Calculated properties

crystal & symmetry & case & theory & result \\
\hline
cubic Y6Mg23Ga & Fm-3m & - & r2SCAN & bulk modulus 44 GPa \\
rhombohedral CaAu2Al & R-3m & (11-20) surface, 4.5 Å slab & HSEsol & computed band gap 0.00 eV \\